When Ni2Dy5Sb in I4/mcm is calculated with r²SCAN+rVV10 (remark: 4f moments left out), the magnetic moment is 0.00 μB/formula unit.